First-principles data

Q: What does r2SCAN give for Ni3Sc12N12H2 in Immm?
A: The ρ_calc is 4.68 g/cm^3, the ΔE vs. competing phases is 45 meV atom⁻¹, the atomization energy per atom is 6.05 eV/atom and the electronic density of states at the Fermi level N(E_F) is 0.11 per eV per atom.

Q: What does r2SCAN+rVV10 give for amorphous (TiO₂)₀.₉₅₈(La₂O₃)₀.₀₄₂ (remark: a learned potential made the glass)?
A: The density d is 4.19 g/cm^3.

Q: What does r2SCAN give for ordered CdSe₀.₅Te₀.₅ in P4/nmm?
A: The density of electronic states g(E) within roughly 0.2 eV on either side of the Fermi level is 0.212 states/eV per atom.

Q: What does HSE06 give for ordered Cd₀.₈Zn₀.₂S₀.₂Te₀.₈ in R3m ((112̄0) biaxial strain, ε = -1%)?
A: The softest optical mode frequency at q = 0 (negative if unstable) is 22.64 cm⁻¹.

Task: estimate the r2SCAN result for Os₂ErSi₂ in I4/mmm (remark: metallic, and in good metals electrons carry most of the heat).
Answer: κ_e (Wiedemann–Franz, 300 K) 40 W/m-K, ratio of bulk modulus to shear modulus 2.05, speed of sound (longitudinal) 5.00 km/s, transverse elastic wave velocity v_t 2.72 km/s, v_m 3.03 km/s, characteristic Debye temperature Θ 355 K and minimum lattice thermal conductivity 0.90 W/m-K

Task: estimate the a learned potential result for amorphous (MgO)₀.₅₅(SiO₂)₀.₃₆(TiO₂)₀.₀₉.
Answer: volumetric mass density 2.814 g/cm^3, number of atoms per unit volume 81.423 atoms/nm³ and mean coordination number (CN) of cations 4.596

Q: What does r2SCAN give for Bi4O7 in P-1?
A: The ρ_calc is 9.15 g/cm^3, the ΔE vs. competing phases is -13 meV atom⁻¹ and the atomization energy per atom is 3.83 eV/atom.

Q: What does HSE06+SOC give for holes in CuInSiTe4 in I-4?
A: The maximum S²σ/τ at room temperature for abs(S) ≥ 100 μV/K is 6.4 ×10¹⁰ W/(m K² s).

Task: estimate the PET-OMat-S (machine-learned potential) result for NiFe₂B₃ in R32 (remark: doubtful: the cell is unstable against strain in DFT).
Answer: elastic modulus C44 187.7 GPa, VRH Poisson's ratio 0.323, polycrystalline longitudinal sound velocity 7.568 km/s, v_t (polycrystal) 3.874 km/s and Debye temperature Θ_D from the average sound velocity 636.8 K

Q: What does SCAN give for AlAuBa₂O₄ in P4/mmm (remark: doubtful)?
A: The m_e* is 0.95 m0.

Q: What does r2SCAN+rVV10 with HSE06 band edges give for Cu3Au-type VIr₃(100) on a tetragonal BiOCl(001) substrate (remark: this method failed a lab check: a barrier's change between two metals on one substrate)?
A: The n-type Schottky barrier is 0.179 eV and the p-type Schottky barrier is 3.18 eV.

Task: estimate the r2SCAN result for Mg5Tl2 in Ibam.
Answer: resistivity–mean free path product along the worst axis 17.5 ×10⁻¹⁶ Ω m²

Q: What does r2SCAN give for SnNa₂F₆ in P4₂/mnm?
A: The u_rms,∥c(Na, 298 K) is 0.113 Å, the square root of the mean-square displacement (MSD) of Na along an axis normal to c at 298 K is 0.133 Å, the u_rms,∥c(Sn, 298 K) is 0.094 Å, the square root of the mean-square displacement (MSD) of Sn along an axis normal to c at 298 K is 0.104 Å, the u_rms,∥c(F, 298 K) is 0.126 Å and the square root of the mean-square displacement (MSD) of F along an axis normal to c at 298 K is 0.153 Å.

Task: estimate the r2SCAN result for GaCu in C2/m.
Answer: CIELAB lightness L* 86, CIE a* -1, CIELAB b* -2 and chroma in the CIE L*a*b* colour space 2

Task: estimate the r2SCAN result for Co migration by the interstitial mechanism in Sc2O3 in Ia-3 (bixbyite, charge +3) (remark: r2SCAN's barrier changed by -0.30 eV from the smaller supercell to the larger, so it may not be converged in the cell's size; At the highest saddle the closed shell isn't the lowest electronic state; If the spin changes on the way, to 2 unpaired electrons, the barrier in r2SCAN in the smaller cell could be as low as 2.16 eV; If the spin changes on the way, to 4 unpaired electrons, the barrier in r2SCAN could be as low as 2.07 eV; If the spin changes on the way, to 4 unpaired electrons, the barrier in HSE06 could be as low as 1.94 eV).
Answer: energy barrier for three-dimensional migration 2.96 eV

Task: estimate the PBEsol result for CdIn2PbCl6 in R3.
Answer: static dielectric constant 19.9